{"compound": "Cu6AuZn2", "space_group": "C2/m", "method": "DFT (r2SCAN)", "elastic shear modulus [GPa]": 41.6, "E [GPa]": 114, "ν": 0.37, "crystal density [g/cc]": 10.4, "bulk modulus (K) [GPa]": 149, "A_U": 2.5}
{"compound": "Ag3Po2", "space_group": "P2_1/m", "method": "DFT (r2SCAN)", "elastic shear modulus [GPa]": 9, "E [GPa]": 24}
{"compound": "Pd4AgSn", "space_group": "C2/m", "method": "DFT (r2SCAN)", "elastic shear modulus [GPa]": 39.8, "E [GPa]": 110, "ν": 0.38, "crystal density [g/cc]": 11.3, "bulk modulus (K) [GPa]": 154, "A_U": 1.6}
{"compound": "La5IrAu2", "space_group": "Pbam", "method": "r2SCAN+rVV10", "elastic shear modulus [GPa]": 15, "E [GPa]": 40}
{"compound": "CoRu2Si3", "space_group": "P212121", "method": "DFT (r2SCAN)", "elastic shear modulus [GPa]": 103, "E [GPa]": 268}
{"compound": "CrMnAl24", "space_group": "C2/m", "method": "DFT (r2SCAN)", "elastic shear modulus [GPa]": 66.1, "E [GPa]": 156, "ν": 0.18, "crystal density [g/cc]": 3.02, "bulk modulus (K) [GPa]": 81.6, "A_U": 0.03}
{"compound": "Pt2CuGa", "space_group": "I4/mmm", "method": "DFT (r2SCAN)", "elastic shear modulus [GPa]": 67.7, "E [GPa]": 184}
{"compound": "LaRhIr2B", "space_group": "P4/mmm", "method": "DFT (r2SCAN)", "elastic shear modulus [GPa]": 74.9, "E [GPa]": 200, "ν": 0.33, "crystal density [g/cc]": 13.5, "bulk modulus (K) [GPa]": 199, "A_U": 0.62}
{"compound": "CuFeGaRhO5", "space_group": "P3m1", "method": "r2SCAN+U+rVV10", "elastic shear modulus [GPa]": 53, "E [GPa]": 147}
{"compound": "K2ZnTe2", "space_group": "Ibam", "method": "r2SCAN+rVV10", "elastic shear modulus [GPa]": 9, "E [GPa]": 24}
{"compound": "ZrZn2Ga", "space_group": "P4/mmm", "method": "DFT (r2SCAN)", "elastic shear modulus [GPa]": 75, "E [GPa]": 183}
{"compound": "Hf3Ti3GaSb2", "space_group": "P-62m", "method": "DFT (r2SCAN)", "elastic shear modulus [GPa]": 70.2, "E [GPa]": 178, "ν": 0.27, "crystal density [g/cc]": 9.41, "bulk modulus (K) [GPa]": 128, "A_U": 0.19}